Simulation summary

Cs2Mg2AsSb (P4mm) was studied in r2SCAN meta-GGA, where its volume of the conventional unit cell equals 202.9 Å³ and its number of atoms in the cell equals 6.
Within r2SCAN meta-GGA, KTiNbO5 (P21/m) is found to have a volume of the conventional unit cell (Z = 2) of 239.0 Å³ and a volume per atom of 14.94 Å³.